DFT results

According to r²SCAN, the barium lanthanum oxide Ba$_{5}$LaO$_{6}$ (space group C2/m, monoclinic) has a partial DOS of Ba 5d states at E$_{F}$ per eV and Ba atom of 0.37, a partial DOS of La 5d states at E$_{F}$ per eV and La atom of 0.19, a partial DOS of La 4f states at E$_{F}$ per eV and La atom of 0.031 and a partial DOS of O 2p states at E$_{F}$ per eV and O atom of 0.014.
At the r²SCAN level, YC$_{2}$ (yttrium dicarbide) (space group C2/m, monoclinic) shows a partial DOS of Y 4d states at E$_{F}$ per eV and Y atom of 0.13 and a partial DOS of C 2p states at E$_{F}$ per eV and C atom of 0.061.
According to r²SCAN, the Mg-Cu-Zn compound MgCu$_{2}$Zn$_{10}$ (space group Fmmm, orthorhombic) has a partial DOS of Cu 3d states at E$_{F}$ per eV and Cu atom of 0.080 and a partial DOS of Zn 3d states at E$_{F}$ per eV and Zn atom of 0.008.
According to r²SCAN, the hafnium niobium germanide Hf$_{2}$NbGe$_{6}$ (space group C222, orthorhombic) has a partial DOS of Hf 5d states at E$_{F}$ per eV and Hf atom of 0.46, a partial DOS of Nb 4d states at E$_{F}$ per eV and Nb atom of 0.58, a partial DOS of Ge 4s states at E$_{F}$ per eV and Ge atom of 0.019 and a partial DOS of Ge 4p states at E$_{F}$ per eV and Ge atom of 0.13.
According to r²SCAN, the calcium gallium silicide Ca$_{4}$Ga$_{3}$Si (space group Pmm2, orthorhombic) has a partial DOS of Ca 3d states at E$_{F}$ per eV and Ca atom of 0.40, a partial DOS of Ga 4s states at E$_{F}$ per eV and Ga atom of 0.024, a partial DOS of Ga 4p states at E$_{F}$ per eV and Ga atom of 0.70 and a partial DOS of Si 3p states at E$_{F}$ per eV and Si atom of 0.26.
According to r²SCAN, the Hf-Ni compound Hf$_{3}$Ni (space group Cmcm, orthorhombic) has a partial DOS of Hf 5d states at E$_{F}$ per eV and Hf atom of 1.10 and a partial DOS of Ni 3d states at E$_{F}$ per eV and Ni atom of 0.38.
According to r²SCAN, the copper manganese chromium sulfide CuMn$_{3}$Cr$_{8}$S$_{16}$ (space group R3m, rhombohedral) has a partial DOS of Cu 3d states at E$_{F}$ per eV and Cu atom of 0.71, a partial DOS of Mn 3d states at E$_{F}$ per eV and Mn atom of 0.16, a partial DOS of Cr 3d states at E$_{F}$ per eV and Cr atom of 0.15 and a partial DOS of S 3p states at E$_{F}$ per eV and S atom of 0.26.
At the r2SCAN+rVV10 level, the lanthanum yttrium phosphide La$_{3}$YP$_{4}$ (space group P2/c, monoclinic) shows a partial DOS of La 5d states at E$_{F}$ per eV and La atom of 0.016, a partial DOS of La 4f states at E$_{F}$ per eV and La atom of 0.008, a partial DOS of Y 4d states at E$_{F}$ per eV and Y atom of 0.012 and a partial DOS of P 3p states at E$_{F}$ per eV and P atom of 0.034.
At the r²SCAN level, the Ca-Au-Zn compound CaAu$_{2}$Zn (space group Pnma, orthorhombic) shows a partial DOS of Ca 3d states at E$_{F}$ per eV and Ca atom of 0.35, a partial DOS of Au 5d states at E$_{F}$ per eV and Au atom of 0.050 and a partial DOS of Zn 3d states at E$_{F}$ per eV and Zn atom of 0.005.
At the r²SCAN level, γ′-tetrairon mononitride (space group Pm$\bar{3}$m, cubic) shows a partial DOS of Fe 3d states at E$_{F}$ per eV and Fe atom of 0.52 and a partial DOS of N 2p states at E$_{F}$ per eV and N atom of 0.092.
At the r²SCAN level, the Sc-Rh-Al compound ScRhAl (space group P$\bar{6}$2m, hexagonal) shows a partial DOS of Sc 3d states at E$_{F}$ per eV and Sc atom of 0.75, a partial DOS of Rh 4d states at E$_{F}$ per eV and Rh atom of 0.34 and a partial DOS of Al 3p states at E$_{F}$ per eV and Al atom of 0.50.
According to r²SCAN, the potassium strontium fluoride KSrF$_{4}$ (space group I4$_{1}$/amd, tetragonal) has a partial DOS of Sr 4d states at E$_{F}$ per eV and Sr atom of 0.011 and a partial DOS of F 2p states at E$_{F}$ per eV and F atom of 0.32.